Computed values

Formula; Space group; Case; Theory; Energy relative to the R3m ordering with 14% unlike pairs [meV atom⁻¹]
GaAl3BAs5; R3m; R3m ordering, 29% unlike pairs; PBEsol; 7.807